Calculated properties

| formula | space group | method | volume of the conventional unit cell [Å³] | number of atoms in the cell | volume per atom [Å³] |
|---|---|---|---|---|---|
| BeZn₃Te₂S₂ | Cmm2 | r²SCAN | 355.7 | 16 | 22.23 |